crystal & space group & method & remark & result & lab value \\
\hline
FeN$_2$Sr$_2$ & C2/m & r²SCAN & - & Weiss temperature -1290 K & - \\
beta-BaO$_7$Si$_2$V & - & r2SCAN+U & - & Weiss temperature -5.9 K & Curie-Weiss temperature = -9.2 K (tetragonal, high-temperature fit with temperature-independent term, measured at 0.1 T, magnetic susceptibility) \\
Cl$_4$CuRbTl & P2$_1$/m & r2SCAN+U+rVV10 & Some of its fitted couplings may be false, so none of these values can be relied on & Weiss temperature -1.2 K & - \\
As$_4$Cu$_3$K$_2$O$_{12}$ & C2/m & r2SCAN+U & - & Weiss temperature -41 K & - \\
AtGdTe & Pmmn & r2SCAN+rVV10 & - & Weiss temperature -18 K & - \\
GeMnO$_4$ & Cmmm & r2SCAN+U & - & Weiss temperature -24 K & - \\
AsCrO$_4$ & Pnma & r2SCAN+U & - & Weiss temperature 11 K & - \\
MnS2O6F2 & P-3 & r2SCAN+U+rVV10 & - & Weiss temperature -3.3 K & - \\
F$_6$Hg$_3$O$_2$V & C2/m & r2SCAN+U+rVV10 & - & Weiss temperature 0.95 K & - \\
ZnMoF5 & C2/c & r2SCAN+U & - & Weiss temperature 0.53 K & - \\
Ag$_2$F$_8$Si & C2/m & r²SCAN & - & Weiss temperature -70 K & - \\
Sr2NiIrO6 & Fm-3m & r2SCAN+U & - & Weiss temperature 71 K & - \\
O$_6$RhRuSr$_2$ & C2/m & r²SCAN & - & Weiss temperature -56 K & - \\
MnO$_6$Ti$_2$Zn & R3 & r2SCAN+U & - & Weiss temperature -12 K & - \\
F$_{11}$Fe$_6$O & Cm & r2SCAN+U & - & Weiss temperature -261 K & - \\
GdNaSe$_2$ & R$\bar{3}$m & r2SCAN+rVV10 & - & Weiss temperature -10 K & - \\
CaCo$_2$F$_8$Zn & Cmmm & r2SCAN+U & - & Weiss temperature -10 K & - \\
Ca$_5$Co$_2$O$_{12}$Sc$_2$ & C2 & r2SCAN+U & - & Weiss temperature -2.2 K & - \\
VZn$_3$ & R$\bar{3}$m & r²SCAN & - & Weiss temperature -1380 K & - \\
O$_{12}$P$_4$V & C2/c & r2SCAN+U & - & Weiss temperature -1.1 K & - \\
CuMoO4 & P2/c & r2SCAN+U & - & Weiss temperature -3.1 K & - \\
MnV$_2$ & Cmcm & r²SCAN & - & Weiss temperature -4730 K; magnon energy bandwidth 786 meV & - \\
GdMnO$_6$Te & C2/c & r2SCAN+U & - & Weiss temperature 3.9 K & - \\
α-NaFeO2 & R-3m & r2SCAN+U & - & Weiss temperature 68 K & - \\